First-principles data

We ran r²SCAN on Sr2BC2N2(CN) in Cm and found that its ρ is 2.99 g/cm3, its decomposition energy (negative if stable) is 449 meV per atom and its energy of cohesion is 5.63 eV per atom.

We ran r²SCAN on GdAuGa in Pnma and found that its ρ is 11.17 g/cm3, its energy of cohesion is 4.28 eV per atom and its DOS at the Fermi level is 0.47 per eV per atom.

We ran r²SCAN on Ti3W15In2 in P4/mmm and found that its ρ is 15.77 g/cm3, its decomposition energy (negative if stable) is 8 meV per atom, its energy of cohesion is 6.97 eV per atom and its DOS at the Fermi level is 0.46 per eV per atom.

When NH4Ge3O4(BO4) in P-1 is calculated with r²SCAN, the ρ is 3.44 g/cm3, the decomposition energy (negative if stable) is 6 meV per atom and the energy of cohesion is 4.74 eV per atom.

We ran r²SCAN on MgIr2Ge in Fm-3m and found that its ρ is 14.17 g/cm3, its decomposition energy (negative if stable) is 79 meV per atom, its energy of cohesion is 5.31 eV per atom and its DOS at the Fermi level is 0.26 per eV per atom.

When Li2BaAg2 in I4/mmm is calculated with r2SCAN+rVV10, the ρ is 4.93 g/cm3, the energy of cohesion is 2.50 eV per atom and the DOS at the Fermi level is 0.513 per eV per atom.

When orthorhombic CsPbBr3 in Pnma is calculated with r2SCAN+rVV10, the ρ is 5.23 g/cm3, the decomposition energy (negative if stable) is -3 meV per atom and the energy of cohesion is 3.16 eV per atom. In the lab, it shows a density of 4.86 g/cm³ (orthorhombic).

We ran r2SCAN+rVV10 on MgNi2Bi4 in Fmmm and found that its ρ is 9.50 g/cm3, its decomposition energy (negative if stable) is 12 meV per atom, its energy of cohesion is 3.22 eV per atom and its DOS at the Fermi level is 0.51 per eV per atom.